{"compound": "TiCuGa₂", "space_group": "#123", "method": "DFT-PBEsol", "remark": "without LO-TO splitting", "highest optical phonon frequency at Γ [cm^-1]": 301}
{"compound": "P6₃/mmc Ti(101̄0) on an I4₁/amd LuPO₄(110) substrate", "method": "r²SCAN+rVV10", "minimum atom–atom distance between film and substrate [Å]": 2.22, "potential step due to the interface dipole [eV]": 0.639}